{"formula": "Ag2CdSnTe2Se2", "sg": "Fmm2", "xc": "r2SCAN with spin–orbit coupling", "remark": "The undoped crystal's own electrons and holes change the coefficient by 10 μV/K or more up to 10¹⁹ per cm³ at 300 K, up to 10²⁰ at 600 K and up to 10²⁰ at 900 K, and the second set's often at heavier doping and lower temperature too. Those values, of which some even have their sign reversed, hang on the gap, and on giving electrons and holes the same relaxation time. r2SCAN usually makes a gap too narrow. HSE06 gives these bands a gap of 0.35 eV", "conductivity-to-relaxation-time ratio (undoped, c direction, 300 K) [×10¹⁸ per Ω m s]": 0.33, "conductivity-to-relaxation-time ratio (undoped, c direction, 600 K) [×10¹⁸ per Ω m s]": 1.2, "conductivity-to-relaxation-time ratio (undoped, c direction, 900 K) [×10¹⁸ per Ω m s]": 2.6}
{"formula": "La2Pd4InGa3", "sg": "P-4m2", "xc": "r²SCAN", "5d orbital population per La atom (occupied states)": 1.9, "EF-referenced center of mass of the occupied La 5d partial DOS [eV]": -2.40, "4f orbital population per La atom (occupied states)": 0.2, "EF-referenced center of mass of the occupied La 4f partial DOS [eV]": -1.81, "4d orbital population per Pd atom (occupied states)": 9.3, "EF-referenced center of mass of the occupied Pd 4d partial DOS [eV]": -3.37}
{"formula": "YHfCo2", "sg": "P4/mmm", "xc": "r²SCAN", "4d orbital population per Y atom (occupied states)": 2.3, "EF-referenced center of mass of the occupied Y 4d partial DOS [eV]": -1.94, "5d orbital population per Hf atom (occupied states)": 3.1, "EF-referenced center of mass of the occupied Hf 5d partial DOS [eV]": -2.35, "3d orbital population per Co atom (occupied states)": 7.8, "EF-referenced center of mass of the occupied Co 3d partial DOS [eV]": -1.98}
{"formula": "BaCu2", "sg": "I4_1/amd", "xc": "r²SCAN", "ωp [eV]": 3.34, "Fermi velocity vF (rms) [×10⁵ m/s]": 4.70, "interconnect figure of merit ρλ [×10⁻¹⁶ Ω m²]": 22.7, "smallest intraband plasma frequency [eV]": 3.18, "largest principal value of ωp [eV]": 3.63, "ρ0λ along the best axis [×10⁻¹⁶ Ω m²]": 18.1}
{"formula": "CuIr3", "sg": "Cmmm", "xc": "GGA-PBEsol", "formation energy per atom [eV/atom]": 0.16}
{"formula": "LaPtAs", "sg": "I4_1md", "case": "(110) face, t_film = 4.5 Å", "xc": "r²SCAN", "electronic density of states near the Fermi level (within about 0.2 eV) [states/eV per atom]": 0.537}
{"formula": "SrAgF4", "sg": "I41/a", "xc": "r²SCAN", "largest sphere-integrated spin magnetic moment [Bohr magnetons]": 0.57}
{"formula": "La3GaO6", "sg": "Cmc2_1", "xc": "r²SCAN", "K/μ": 2.64, "speed of longitudinal sound waves [km s⁻¹]": 5.53, "shear sound velocity [km s⁻¹]": 2.77, "Debye sound velocity vD [km s⁻¹]": 3.11, "ΘD [K]": 369, "minimum phonon thermal conductivity [W/(m·K)]": 0.98}
{"formula": "AcPtP", "sg": "P6_3/mmc", "xc": "r²SCAN", "formation energy per atom [eV/atom]": -1.49}
{"formula": "Ba2MgGa2P4", "sg": "C2/m", "case": "holes", "xc": "r2SCAN with spin–orbit coupling", "remark": "The undoped crystal's own electrons and holes change the coefficient by 10 μV/K or more up to 10¹⁹ per cm³ at 600 K and up to 10²⁰ at 900 K, and the second set's often at heavier doping and lower temperature too. Those values, of which some even have their sign reversed, hang on the gap, and on giving electrons and holes the same relaxation time. r2SCAN usually makes a gap too narrow. HSE06 gives these bands a gap of 0.91 eV", "highest power factor normalised by the relaxation time at 300 K [×10¹⁰ W/(m K² s)]": 23, "highest power factor normalised by the relaxation time at 600 K [×10¹⁰ W/(m K² s)]": 45, "highest power factor normalised by the relaxation time at 900 K [×10¹⁰ W/(m K² s)]": 64}
{"formula": "PuSb", "sg": "Fm-3m", "case": "(001) face, t_film = 9.2 Å", "xc": "PBEsol+SOC", "electronic density of states near the Fermi level (within about 0.2 eV) [states/eV per atom]": 3.696, "largest single-site spin moment (m_max) [Bohr magnetons]": 4.705, "maximum absolute local orbital moment [Bohr magnetons]": 3.033}
{"formula": "cubic ZrB12 (111)/trigonal SrMg2Sb2 (0001) interface", "xc": "r2SCAN+rVV10", "shortest nearest-neighbour distance across the interface [Å]": 2.30}
{"formula": "beta-SbO2", "xc": "r2SCANh", "magnetic moment per atom [μB/atom]": 0.00}
{"formula": "Zn3SSe2", "sg": "I-4m2", "case": "(001)-plane biaxial strain: +2.4%", "xc": "GW (G₀W₀@r2SCAN)", "computed smallest direct gap [eV]": 2.644}
{"formula": "avogadrite (KBF4)", "sg": "Pnma", "xc": "r²SCAN", "electron–LO-phonon coupling constant αe": 6.42, "averaged LO-phonon energy ELO [meV]": 32}
{"formula": "Mo2OF8", "sg": "C2/m", "xc": "r2SCAN+U+rVV10", "CBM effective mass [mₑ]": 2.30}